When Li5SiN3 (space group C2/c) is calculated with DFT (r2SCAN), the distance to the next valence band is 0.04 eV.

When TlAgLaCl5 (space group C2/c) is calculated with r²SCAN+rVV10, the quadrupole coupling size (La) is 32.6 MHz and the highest NQR line (La) is 6.60 MHz.

When LaCoSn2 (space group Pnma) is calculated with DFT (r2SCAN), the states at the Fermi level is 0.24 per eV per atom.

We ran r²SCAN with HSE06 band edges on a substitutional vanadium impurity at the Ge site in Ca2Ge7O16 (space group P-4b2) (site 4g at 0.37 0.87 0) and found that its emission width at 300 K (electron capture at charge +1) is 0.66 eV.

When TaVWRu (space group P4mm) (-1.5% uniaxial strain along [110]) is calculated with DFT (PBEsol) (remark: doubtful: differences from other cells or methods may come from unequal k-meshes, smearings or other settings; without LO-TO splitting), the top optical phonon is 307 cm⁻¹.

We ran SevenNet-0 (machine-learned potential) on NbVS4 (space group C2/m) (remark: doubtful: it includes the strain energy of another functional's geometry) and found that its energy of formation is -0.90 eV per atom.

When the (100) surface of orthorhombic YFeO3 (space group Pnma) (5.5 Å film) is calculated with hybrid DFT (HSE06) (remark: doubtful: the run may have ended in a false, metastable or unconverged electronic or spin state), the calculated band gap is 1.70 eV. In experiments on YFeO3 (Pnma), the band gap is 2.58 eV (indirect, n-type).

We ran DFT (r2SCAN) on LaNiPd2Ga4 (space group R-3m) and found that its mean Bader basin volume (La) is 23.6 Å³, its mean Bader basin volume (Ni) is 12.7 Å³, its mean Bader basin volume (Pd) is 20.0 Å³ and its mean Bader basin volume (Ga) is 15.7 Å³.